Calculated properties

According to r²SCAN+rVV10, AgCdTeBr [R3m] has a distance to the convex hull of 112 meV per atom, a cohesive energy of 2.56 eV atom⁻¹, a crystal density of 5.47 g/cm3 and a formation enthalpy with spin-orbit coupling of -0.434 eV atom⁻¹. At the r²SCAN+rVV10 level, Cs₄Na₂BiP [P-6m2] shows a distance to the convex hull of 44 meV per atom, a cohesive energy of 1.87 eV atom⁻¹, a crystal density of 4.08 g/cm3 and a formation enthalpy with spin-orbit coupling of -0.437 eV atom⁻¹. According to r²SCAN+U, TiAsO4 [Cm] has a distance to the convex hull of 64 meV per atom and a crystal density of 3.96 g/cm3. According to r²SCAN+rVV10, C4H12N2S2Zn [C2/c] has a distance to the convex hull of 107 meV per atom, a cohesive energy of 3.88 eV atom⁻¹ and a crystal density of 1.77 g/cm3. At the r2SCAN level, GeTa₂O₆ [Cc] shows a distance to the convex hull of 18 meV per atom, a cohesive energy of 6.78 eV atom⁻¹, a crystal density of 7.74 g/cm3 and a formation enthalpy with spin-orbit coupling of -2.685 eV atom⁻¹. At the r2SCAN level, TlInF4 [C2/c] shows a distance to the convex hull of 0.0 meV per atom, a cohesive energy of 3.89 eV atom⁻¹, a crystal density of 6.51 g/cm3 and a formation enthalpy with spin-orbit coupling of -2.521 eV atom⁻¹. At the r²SCAN+U level, β-Li₃VF₆ shows a distance to the convex hull of 0.0 meV per atom and a crystal density of 3.02 g/cm3. At the r2SCAN level, Ag₅VS₄Cl₂ [Amm2] shows a distance to the convex hull of 10 meV per atom, a cohesive energy of 3.32 eV atom⁻¹ and a crystal density of 5.04 g/cm3. At the r²SCAN+U level, Fr₂TlVF₆ [R-3m] shows a distance to the convex hull of 0.0 meV per atom, a crystal density of 6.71 g/cm3 and a formation enthalpy with spin-orbit coupling of -2.900 eV atom⁻¹. At the r²SCAN+rVV10 level, Ba₂Zr₃S₈ [C2/m] shows a distance to the convex hull of 52 meV per atom, a cohesive energy of 5.64 eV atom⁻¹ and a crystal density of 3.76 g/cm3. At the r2SCAN level, Na2Al2SeS3 [C2] shows a distance to the convex hull of 3 meV per atom, a cohesive energy of 3.96 eV atom⁻¹ and a crystal density of 2.44 g/cm3. According to r²SCAN+rVV10, C₁₅H₁₂FN₃O₂ [P-1] has a distance to the convex hull of 256 meV per atom, a cohesive energy of 5.17 eV atom⁻¹ and a crystal density of 1.48 g/cm3.